Computed values

Q: What does r2SCAN give for In4 La5 Mg4 in I4/m?
A: The formation enthalpy is -0.45 eV per atom.

Q: What does LAK give for B1 In4 P5 in I-4m2?
A: The theoretical E_g is 0.77 eV.

Q: What does r2SCAN+rVV10 give for Au3 Bi4 La3 in I-43d?
A: The splitting of the top two valence bands is 0.00 eV.

Q: What does r2SCAN give for Hf2 Mo1 O12 P2 in Pbcn?
A: The 2p orbital population per O atom (occupied states) is 4.9 and the oxygen 2p band centre (filled states only, valence band top at zero) is -2.52 eV.

Task: estimate the r2SCAN+rVV10 result for Al2 Br8 Li1 Tl1 in P-3.
Answer: splitting of the top two valence bands 0.00 eV

Task: estimate the PBEsol result for Ti3Mo2 in R-3m (+2% biaxial strain in the (0001) plane).
Answer: lowest zone-center optical phonon frequency (negative if imaginary) 150.7 1/cm

Q: What does r2SCAN give for Mg1 Sc1 Zn3 in Cmcm?
A: The CIE 1976 lightness is 81, the a* (CIELAB colour) is 5, the b* (CIELAB color) is -1 and the C*_ab is 6.

Q: What does r2SCAN give for Ag1 Rh3 Zn4 in P4/mmm?
A: The volume per atom is 13.8 Å³ per atom.

Q: What does r2SCAN give for Cu1 Ge1 Sb1 Zr1 in P4/nmm?
A: The EFG tensor eigenvalue V_zz for Zr is 0.93 ×10²¹ V/m², the asymmetry parameter η of the Zr EFG tensor is 0.00, the Zr quadrupolar coupling constant C_Q (absolute value) is 3.96 MHz, the Zr NQR frequency ν_NQR (highest line) is 1.19 MHz, the EFG tensor eigenvalue V_zz for Cu is 1.43 ×10²¹ V/m² and the asymmetry parameter η of the Cu EFG tensor is 0.00.

Task: estimate the r2SCAN result for Ce1 La1 Li2 S4 in P2/m.
Answer: theoretical E_g 0.68 eV

Q: What does r2SCAN+rVV10 give for As1 Ga1 Ge1 S1 in P3m1 (T = 300 K)?
A: The phonon frequency below which 50% of the heat is carried is 64 1/cm and the phonon frequency below which 90% of the heat is carried is 121 1/cm.

Task: estimate the r2SCAN result for Cr1 P1 Ta1 in P-62m.
Answer: elastic modulus c11 376 GPa, elastic modulus c12 124 GPa, elastic modulus c13 160 GPa, elastic modulus c33 305 GPa and elastic modulus c44 162 GPa

Q: What does r2SCAN give for I1 O4 P1 in C2/c?
A: The theoretical E_g is 3.05 eV.

Task: estimate the r2SCAN result for In1 Pd2 Th2 in P4/mbm.
Answer: formation enthalpy -0.84 eV per atom

Task: estimate the r2SCAN+SOC result for C12H18N2Zn in P-1.
Answer: VB spin splitting 0.00 meV, linear spin-splitting coefficient for holes 0.00 eV Å, SOC-induced conduction-band spin splitting 0.00 meV and SOC-induced spin-splitting parameter α (conduction band) 0.00 eV Å

Task: estimate the r2SCAN+rVV10 result for the (001) surface of C7H14Ag2N4S2 in P-1 (outermost layer N, subsurface AgC).
Answer: surface energy σ 0.35 J m⁻²

Q: What does r2SCAN give for ordered Ba1.5Sr3.5Ga2 in C2/m?
A: The elastic modulus c44 is 11.0 GPa, the elastic modulus c55 is 4.4 GPa, the elastic modulus c66 is 8.8 GPa, the elastic modulus c15 is -4.2 GPa, the elastic modulus c25 is 2.2 GPa and the elastic modulus c35 is -1.0 GPa.

Q: What does PBEsol give for ZnO in R3m (-2% biaxial strain in the (10-10) plane)?
A: The directionally averaged hole effective mass (harmonic mean) is 0.378 m0, the energy difference ΔE with respect to the unstrained lattice is 5.671 meV atom⁻¹ and the ⟨σ_∥⟩ (tension positive) is -3.616 GPa.
As measured, unstrained ZnO (wurtzite, P63mc) has a hole mass of 0.6 m_e (298 K).

Task: estimate the PBEsol result for the (110) surface of Zr2MnRh in P4/mmm (6.8 Å film) (remark: doubtful).
Answer: near-Fermi-level density of states (DOS, window half-width ≈ 0.2 eV) 1.051 states/eV per atom

Task: estimate the r2SCAN result for Bi1 Gd3 O7 in P-1.
Answer: E_above_hull 0.0 meV atom⁻¹, cohesive energy per atom 6.03 eV per atom, ρ 8.34 g/cc and ΔE_f with SOC -2.871 eV per atom

Q: What does CAM-B3LYP give for Bi substituting for Ca in CaV2O5 in P21/m (1 in 4) (remark: doubtful)?
A: The theoretical maximum bandgap in the neighbourhood of the Fermi energy is 2.384 eV.

Task: estimate the r2SCAN+rVV10 with HSE06 band edges result for the rhombohedral InSe(0001)/V2MoO8(010) heterojunction.
Answer: valence band offset E_v(InSe) − E_v(V2MoO8) 1.49 eV and conduction band offset E_c(InSe) − E_c(V2MoO8) 0.67 eV

Q: What does MS1 give for Al1 La1 Mg1 Y1 in F-43m?
A: The formation enthalpy is -0.30 eV per atom.

Q: What does r2SCAN give for S5 Sb1 Sr2 Zn1 in Cmc21?
A: The mean atoms-in-molecules (AIM) basin volume for Sr is 18.8 Å3, the mean atoms-in-molecules (AIM) basin volume for Zn is 13.2 Å3, the mean atoms-in-molecules (AIM) basin volume for Sb is 17.9 Å3 and the mean atoms-in-molecules (AIM) basin volume for S is 28.7 Å3.

Task: estimate the r2SCAN result for Ag1 Cu1 In1 Sc1 in F-43m.
Answer: volume per atom 17.7 Å³ per atom

Q: What does r2SCAN give for FePSe in P21/c?
A: The highest phonon frequency ω_max is 440 1/cm, the highest LO phonon frequency at Γ is 440 1/cm, the DOS-weighted average phonon frequency ω_av is 274 1/cm, the equivalent Debye temperature for the first phonon frequency moment is 525 K, the largest gap in the vibrational density of states (VDOS) is 0 1/cm and the zero-point vibrational energy is 50.9 meV atom⁻¹.

Task: estimate the r2SCAN+U+rVV10 result for Ni2 O6 Ru1 Sn1 in P-1.
Answer: formation enthalpy -1.39 eV per atom

Task: estimate the r2SCAN+rVV10 result for As2 S1 Te2 in R-3m.
Answer: volume per atom 25.6 Å³ per atom

Q: What does HSE06 give for orthorhombic NaClO4 in Cmcm?
A: The electronic contribution to the dielectric constant is 2.14, the refraction index is 1.46, the birefringence magnitude is 0.015, the optical reflectivity at photon energies below E_g is 0.035 and the electronic dipole polarizability is 5.20 Å³ per formula unit.
Measurements on NaClO4 (Cmcm) find a refractive index of 1.4617 (at 589 nm, anisotropic crystal) and a size of the birefringence of 0.012.

Q: What does r2SCAN+SOC give for free carriers (electrons) in X2-Sc2SiO5 in C2/c?
A: The maximum PF/τ at room temperature is 8.1 ×10¹⁰ W/(m K² s), the maximum PF/τ at 600 K is 10 ×10¹⁰ W/(m K² s) and the maximum PF/τ at 900 K is 11 ×10¹⁰ W/(m K² s).

Q: What does r2SCAN give for Ca3 O4 Zn1 in P4/mmm?
A: The shear modulus G is 79 GPa and the modulus of elasticity is 196 GPa.

Q: What does r2SCAN+rVV10 give for Nb5Se4(110)/NaCl(100)?
A: The minimum atom–atom distance between film and substrate is 2.98 angstrom and the potential step due to the interface dipole is 0.586 eV.